Q: What does r²SCAN+rVV10 give for Pb5O4 [Pmmn]?
A: The cell volume V is 1527 Å³, the number of formula units Z is 8 and the volume per atom is 21.21 Å³.

Q: What does SevenNet-l3i5 (machine-learned potential) give for Co₃Cu₄Ni [Pm, #6]?
A: The cell volume V is 90.32 Å³ and the number of formula units Z is 1.

Q: What does r²SCAN give for Rb₂KInI₂Br₂ [P2/m, #10]?
A: The cell volume V (Z = 1) is 347.0 Å³.

Q: What does GGA-PBEsol give for BaSrIrBiO₆ [P1, #1]?
A: The cell volume V (Z = 1) is 145.8 Å³ and the volume per atom is 14.58 Å³.